## Na$_{2}$O$_{8}$P$_{2}$RbSc (P-3m1)
DFT-HSE06 results
theoretical energy band gap: 6.2 eV

## Sr2Ag4Zn3 (Fmmm)
DFT-r2SCAN results
formation energy per atom: -0.2 eV atom⁻¹

## 2H-niobium(IV) sulfide (P6$_{3}$/mmc)
DFT-HSE06 results
theoretical energy band gap: 0.5 eV
expt.: band gap = 0 eV (2H, a metal, no gap)

## Sr2ScPd7P3 (I-4m2)
DFT-r2SCAN results
mean atomic volume: 18 Å³/atom

## CrIr3 (Pm-3m)
DFT-r2SCAN results
magnetic-moment-induced volume change ΔV/V: 1.89 %
Σ$_{M}$: 0.36 %

## NiTcI6 (P-31m)
r²SCAN+U+rVV10 shifted to the HSE06 gap results
theoretical absorption threshold measured from the band-gap energy: 0.28 eV
E$_{onset}$ (direct absorption, α = 10/μm): 2.02 eV
coefficient of direct absorption for 589 nm light: 21 per μm
ideal solar cell efficiency for a 0.5 μm thick absorber with direct absorption only: 21.7 %

## cotunnite-type plumbous fluoride
DFT-r2SCAN results
lead electric field gradient (V$_{zz}$): -4.62 ×10²¹ V/m²
η of the EFG at Pb: 0.58

## ordered Cd$_{0.5}$Zn$_{0.5}$S (Pna2$_{1}$), S on the Cd site (SCd), at the chemical potential limit most favorable to the defect
r²SCAN with HSE06 band edges results
E$_{form}$ at the VBM (q = +2): 1.22 eV
E$_{form}$ at the VBM (q = +1): 1.43 eV
E$_{form}$ at the VBM (q = 0): 2.13 eV
E$_{form}$ at the VBM (q = -1): 3.87 eV
E$_{form}$ at the VBM (q = -2): 5.70 eV